{"compound": "RhYBC", "space_group": "P4/nmm", "system": "C-site N (N_C), 1-in-8 replacement", "method": "r2SCAN+D3(BJ)-ATM", "substitutional energy [eV]": -2.98}
{"compound": "Zn2AuBaSi", "space_group": "I4mm", "system": "Zn-site Cd (Cd_Zn), 1-in-10 replacement", "method": "HSE06", "substitutional energy [eV]": 0.08}
{"compound": "SnY4PTe2", "space_group": "P2/m", "system": "Te-site S (S_Te) (site 1 of 2), 1-in-8 replacement", "method": "HSE06", "substitutional energy [eV]": -0.36}
{"compound": "Sn2GeSi3N8", "space_group": "C2/m", "system": "Si-site Al (Al_Si) (6-fold site), 1-in-6 replacement", "method": "r2SCAN+D3(BJ)", "substitutional energy [eV]": 0.09}
{"compound": "Ru2Al3", "space_group": "I4/mmm", "system": "Na substituting for Ru, 1 in 10", "method": "r2SCAN+SOC", "remark": "doubtful: it includes the strain energy of another functional's geometry", "substitutional energy [eV]": 3.60}
{"compound": "SnInSc4C2", "space_group": "P-6m2", "system": "Sc-site La (La_Sc) (site 1 of 2), 1-in-16 replacement", "method": "PBEsol", "substitutional energy [eV]": 1.88}
{"compound": "WNb2CN2", "space_group": "P-6m2", "system": "N-site F (F_N), 1-in-8 replacement", "method": "r2SCAN-L", "remark": "doubtful: it includes the strain energy of another functional's geometry", "substitutional energy [eV]": 1.63}
{"compound": "Cu3Rh", "space_group": "I4/mmm", "system": "Cu-site Fe (Fe_Cu) (site 1 of 2), 1-in-24 replacement", "method": "PBEsol", "substitutional energy [eV]": 0.09}
{"compound": "BiSnTi4N2", "space_group": "P-6m2", "system": "Bi-site Sb (Sb_Bi), 1-in-4 replacement", "method": "MACE-MPA-0 (machine-learned potential)", "substitutional energy [eV]": -0.73}
{"compound": "CuSr2Si", "space_group": "R3m", "system": "Sr-site K (K_Sr) (site 2 of 2), 1-in-26 replacement", "method": "PBEsol", "substitutional energy [eV]": 1.04}
{"compound": "Ga6PAs5", "space_group": "Pm", "system": "Sn substituting for Ga (site 3 of 6), 1 in 12", "method": "LDA", "remark": "doubtful: it includes the strain energy of another functional's geometry", "substitutional energy [eV]": 1.38}
{"compound": "SnGaAg2Sr", "space_group": "I4mm", "system": "Ag-site In (In_Ag), 1-in-10 replacement", "method": "BEEF-vdW", "remark": "doubtful: it includes the strain energy of another functional's geometry", "substitutional energy [eV]": -0.13}